Computed values

Pt9Pd9Fe8 (space group P4/m) was studied in r2SCAN with spin-orbit coupling, self-consistent, where its magnetic anisotropy constant K (r²SCAN, self-consistent) equals 4.72 MJ/m³ and its magnetocrystalline anisotropy energy (MAE) per magnetic atom from self-consistent r²SCAN calculations equals 1.376 meV.